Simulation summary

lautite (CuAsS) in No. 62; DFT-r2SCAN; real permittivity ε′ at 633 nm 13; ε$_{2}$ at 633 nm 6.8
rhombohedral AgBa$_{2}$P in No. 160; WC; average volume per atom 36.2 Å³/atom